Simulation summary

At the r2SCAN+rVV10 shifted to the HSE06 gap level, NaInGeS4 in Cmcm, orthorhombic shows a calculated offset of the absorption onset above the band gap of 0.33 eV, a lowest photon energy with direct absorption coefficient α_dir ≥ 10 μm⁻¹ of 4.18 eV, a coefficient of direct absorption for 589 nm light of 0.00 per μm and a η_max of an ideal 0.5 μm thick solar cell (direct transitions only) of 5.2 %. According to r2SCAN, YN (yttrium mononitride) in P6_3/mmc, hexagonal has a frequency of the highest polar LO mode of 619 cm^-1. At the r2SCAN+rVV10 with HSE06 band edges level, an arsenic antisite on the indium site (AsIn) in InAsS3 in Cmc2_1, orthorhombic (defect formation energy minimized over growth conditions) (remark: further charges may be stable) shows a defect formation enthalpy with the Fermi energy at midgap of 0.10 eV. According to r2SCAN, ordered Hf0.75Ti0.25Al2 in R3m, rhombohedral has a bulk modulus of 126 GPa. According to r2SCAN+rVV10 shifted to the HSE06 gap, Sr3ScSb3 in P2_1/c, monoclinic has a zero-frequency electronic refractive index of 2.87, an electronic contribution to the dielectric constant of 8.26, a RI at 589 nm of 4.02, a birefringence Δn at long wavelengths of 0.122, a birefringence Δn at 589 nm of 0.608 and a lowest photon energy with direct absorption coefficient α_dir ≥ 1 μm⁻¹ of 1.76 eV. At the r2SCAN and r2SCAN+rVV10 level, ordered GeTe0.5Se0.5 in Pmc2_1, orthorhombic shows an ε_s of 158.0. According to r2SCAN, Ni4Pd3 in I4/mmm has a bulk modulus of 197 GPa. According to r2SCAN, the (1 0 0) surface of calcium magnesium orthosilicate olivine (terminated by Ca over 2 O) has an E_surf of 1.18 J/m^2. According to GFN1-xTB (tight binding), BeTe (beryllium telluride) in F-43m, cubic (-0.5% strain applied along the [001] axis) has a V/N of 21.4 Å³/atom. According to PBEsol, Ga4NP2As in P-4m2, tetragonal has a calculated minimum direct energy gap of 0.234 eV. At the r2SCAN level, the (11-20) surface of HfMoP in P-62m, hexagonal (terminated by a half layer of Mo over 3 P) shows a work function Φ of 4.25 eV. According to r2SCAN+SOC, negative charge carriers (e⁻) in CuCoPtS4 in Imma, orthorhombic (remark: The undoped crystal's own electrons and holes change the coefficient by 10 μV/K or more up to 10¹⁸ per cm³ at 600 K and up to 10¹⁹ at 900 K, and the second set's often at heavier doping and lower temperature too. Those values hang on the gap, and on giving electrons and holes the same relaxation time. r2SCAN usually makes a gap too narrow. HSE06 gives these bands a gap of 1.16 eV) has a largest ratio of power factor to scattering time at room temperature with a thermopower of at least 100 μV/K in magnitude of 24 ×10¹⁰ W/(m K² s). At the HSE06 level, hydrogen in an interstitial position (H_i) in a-Al2O3 (avg. over sites, E_F = 0 at the VBM, H2 molecule reference) (remark: this method failed its lab check; a learned potential made the glass) shows a formation energy of the defect with charge +1 of -3.11 eV, a formation energy of the defect with charge 0 of 2.39 eV and a formation energy of the defect with charge -1 of 4.64 eV. According to r2SCAN, the Sc 2p core level of ScMn2C2 in Fddd, orthorhombic (reference: scandium, in space group 194) has a Fermi-level-referenced binding energy (BE) of 398.65 eV, a core-level shift of 0.35 eV, an initial-state contribution to the core-level shift of 0.06 eV and a screening contribution to ΔE_B of 0.29 eV. At the r2SCAN level, SrAg3In9 in C2/m, monoclinic shows a Sr 4d PDOS at E_F (states/eV/Sr atom) of 0.31, an Ag 4d PDOS at E_F (states/eV/Ag atom) of 0.054, an In 5s PDOS at E_F (states/eV/In atom) of 0.15 and an In 5p PDOS at E_F (states/eV/In atom) of 0.29. At the r2SCAN level, LaBi2TaO7 in Imma, orthorhombic shows a Bader volume averaged over La sites of 18.7 Å3, a Bader volume averaged over Bi sites of 18.2 Å3, a Bader volume averaged over Ta sites of 9.0 Å3 and a Bader volume averaged over O sites of 14.4 Å3. According to MN12-SX, Al2SeSCl2 in Pm (+2.4% uniaxial strain along [010]) has a photon energy at which the absorption coefficient reaches 10 μm⁻¹ of 5.581 eV, a reflectance (589 nm) of 10.91 %, a RI at 589 nm of 1.986, a k (589 nm) of 0.000, a RI at 193 nm of 2.887 and a k (193 nm) of 0.503. According to r2SCAN+D3(BJ), KCaClBr2 in Cmcm, orthorhombic has an enthalpy of formation of -2.49 eV per atom. At the r2SCAN level, FeRh4Zn2Sn in P4/mmm, tetragonal shows a bulk resistivity times mean free path along the axis where the product is largest of 25.3 ×10⁻¹⁶ Ω m² and a current spin polarization of 43 %. At the r2SCAN with HSE06 band edges level, Hg vacancy in Cu2HgIn2S5 in Cm (remark: further charges may be stable) shows a (-2/-1) CTL above the VBM of 0.70 eV and a (-2/-1) CTL below the CBM of 0.04 eV. According to r2SCAN+rVV10, C7H8ClCuN3O2 in P-1, triclinic has a Bader volume averaged over Cu sites of 10.8 Å3, a Bader volume averaged over C sites of 8.1 Å3, a Bader volume averaged over O sites of 16.2 Å3, a Bader volume averaged over N sites of 12.6 Å3, a Bader volume averaged over H sites of 5.3 Å3 and a Bader volume averaged over Cl sites of 29.0 Å3. According to r2SCAN+rVV10, K2YPaS4 in P2/m, monoclinic has a magnitude of m_s(Pa) with SOC of 1.11 Bohr magnetons. At the HSEsol level, ZrNb2N3 in P-6m2, hexagonal shows a density of states within about 0.4 eV of the Fermi energy of 0.223 states/eV per atom. At the r2SCAN level, KNpO4 in P2_1/c, monoclinic shows a shortest Np–O bond length of 1.82 Å and a shortest K–O bond length of 2.66 Å.